Computed values

crystal; space group; functional; remark; result
rhombohedral yttrium sesquioxide; R-3; r²SCAN; -; "volume of the unit cell (hexagonal axes) 899.4 Å³; number of atoms in the cell 60"
Zr2Cu; P-62m; r²SCAN; -; "unit-cell volume 174.0 Å³; number of atoms in the cell 9"
monoclinic InAsTe3; P2_1/m; HSE06; -; "unit cell volume 311.3 Å³; number of atoms in the cell 10"
orthorhombic Al2CsF7; Cmcm; r²SCAN+rVV10; -; conventional cell volume (Z = 4) 546.4 Å³
trigonal GaInN2; P3m1; LDA; -; "cell volume V 52.67 Å³; number of formula units Z 1"
MgSn3O4; Amm2; PET-OMat-S (machine-learned potential); doubtful: the cells may differ in a second way, such as a distortion that only some of them made, so their differences needn't come from the stated change; "unit cell volume 266.8 Å³; number of atoms in the cell 16"
orthorhombic AgMo; Cmmm; r²SCAN; -; "cell volume 64.75 Å³; number of atoms in the cell 4"
AgTeO2(NO3); Pbcn; r²SCAN+rVV10; -; "unit cell volume 407.0 Å³; number of atoms in the cell 32; volume per atom 12.72 Å³"
trigonal U2AsON; P3m1; r²SCAN; -; "conventional cell volume (5 atoms) 88.95 Å³; volume per atom 17.79 Å³"
K2MgC2O6; R-3m; PBEsol; -; volume of the unit cell (hexagonal axes, 33 atoms) 395.7 Å³
Na3LiO2; P-4m2; HSE06; -; "unit cell volume 75.88 Å³; number of formula units Z 1"
hexagonal ZrSrSe2; P6_3/mmc; MS1; -; "conventional cell volume 198.4 Å³; number of atoms in the cell 8"
orthorhombic Sn3HgTe3Se; Amm2; PBEsol; -; "volume of the unit cell 472.3 Å³; number of formula units Z 2"
cubic InRu2Nb; Fm-3m; r²SCAN; -; unit cell volume (16 atoms) 254.9 Å³
Ni2GeSi; Pmc21; PBEsol; -; "volume of the conventional unit cell 99.75 Å³; number of formula units Z 2"
tetragonal BeOs2Ti6; I4/mmm; r²SCAN+rVV10; -; "cell volume (Z = 2) 269.5 Å³; volume per atom 14.97 Å³"
orthorhombic Co3Ti2GeSi3; Amm2; MACE-MPA-0 (machine-learned potential); -; cell volume V (Z = 2) 236.3 Å³
triclinic Al6NaSb7Te8Cl24; P1; r²SCAN+rVV10; -; volume of the unit cell (Z = 1) 1374 Å³
rhombohedral AlBiO3; R3c; SevenNet-0 (machine-learned potential); -; "unit cell volume (hexagonal axes, 30 atoms) 340.2 Å³; volume per atom 11.34 Å³"
CaCu2P2; I4/mmm; r²SCAN+rVV10; -; "unit-cell volume 153.4 Å³; number of formula units Z 2; volume per atom 15.34 Å³"
cubic Cu4TmLi; F-43m; r²SCAN; -; "unit-cell volume 346.8 Å³; number of atoms in the cell 24"
Ti4RuRh; P4/mmm; PBEsol; -; volume of the unit cell (6 atoms) 88.62 Å³
monoclinic Ta2HfYb2C5; P2/m; r²SCAN; -; "unit cell volume 257.0 Å³; number of atoms in the cell 20; volume per atom 12.85 Å³"
indium monoantimonide; -; r²SCAN+rVV10; -; unit cell volume (Z = 4) 277.2 Å³